First-principles data

SrTl(111) (Pm-3m)/Au(111) (Fm-3m) by r2SCAN+rVV10 => ideal work of separation 1.97 J m⁻², minimum interfacial distance 2.83 Å, ΔΦ (SrTl relative to Au) -1.67 eV
I-42m Ag2ZnSnS4(001) on Pm-3m Sr3BiN(100) by r2SCAN+rVV10 => ideal work of separation 1.00 J m⁻², minimum interfacial distance 2.06 Å
Zn2PN3(100) (Cmc21)/GdGaO3(110) (Pnma) by r2SCAN+rVV10 => ideal work of separation 1.66 J m⁻², minimum interfacial distance 1.99 Å, potential step due to the interface dipole 0.67 eV
Ba2TiO4(10-1) (P21/c)/ZrO2(110) (Pca21) by r2SCAN+rVV10 => ideal work of separation 1.86 J m⁻², minimum interfacial distance 2.09 Å, potential step due to the interface dipole -0.62 eV
TaP(103) (I41md)/NbP(103) (I41md) by r2SCAN+rVV10 => ideal work of separation 2.68 J m⁻², minimum interfacial distance 2.54 Å, ΔΦ (TaP relative to NbP) -0.02 eV
Al(001) bonded to diamond-type C(111) by r2SCAN+rVV10 (remark: this method failed its lab check) => ideal work of separation 0.98 J m⁻², work of adhesion (capped at twice the metal surface energy) 0.98 J m⁻², angle of contact 100 °; vs experimental value: Al on C (graphite): work of adhesion 0.07 J/m² (1073 K, liquid metal, contact angle)
CuZn(110) bonded to VN(001) by r2SCAN+rVV10 => ideal work of separation 1.55 J m⁻², work of adhesion (capped at twice the metal surface energy) 1.55 J m⁻², angle of contact 92 °, separation between the metal and substrate slabs 2.24 Å
Co(0001) (P63/mmc)/ZrO2(101) (P42/nmc) by r2SCAN+rVV10 (remark: this method failed a lab check: work of separation) => ideal work of separation 1.37 J m⁻²
InGaO3(0001) (P63/mmc)/ZnO(11-20) (P63mc), coincidence cell 3 by r2SCAN+rVV10 => ideal work of separation 1.80 J m⁻², minimum interfacial distance 1.90 Å, potential step due to the interface dipole -0.316 eV
TeO2(100) (P41212)/Ba2ZnBi2(010) (Ibam) by r2SCAN+rVV10 => ideal work of separation 0.98 J m⁻², minimum interfacial distance 2.48 Å, potential step due to the interface dipole 0.78 eV
La2Zr2O7(110) (Fd-3m)/CaZrO3(100) (Pnma) by r2SCAN+rVV10 => ideal work of separation 1.10 J m⁻², minimum interfacial distance 2.11 Å, potential step due to the interface dipole -0.266 eV
La2TiO5(001) (Pnma)/PbSe(110) (Fm-3m) by r2SCAN+rVV10 => ideal work of separation 0.63 J m⁻², minimum interfacial distance 2.30 Å, potential step due to the interface dipole -1.05 eV
R-3m KBiS2(10-14) on P42/mnm GeO2(100) by r2SCAN+rVV10 => ideal work of separation 0.495 J m⁻², minimum interfacial distance 2.36 Å, potential step due to the interface dipole -1.79 eV
Ga2O3(100) (C2/m)/FeAs2(101) (Pnnm) by r2SCAN+rVV10 => ideal work of separation 0.65 J m⁻², minimum interfacial distance 2.44 Å, potential step due to the interface dipole -0.38 eV
P-3m1 Sb2Te(0001) on P-3m1 Ta2C(0001) by r2SCAN+rVV10 => ideal work of separation 2.00 J m⁻², minimum interfacial distance 2.72 Å, ΔΦ (Sb2Te relative to Ta2C) -0.94 eV
RuSi(110) (P213)/OsSi(110) (P213), coincidence cell 2 by r2SCAN+rVV10 => ideal work of separation 5.50 J m⁻², minimum interfacial distance 2.37 Å, potential step due to the interface dipole -0.231 eV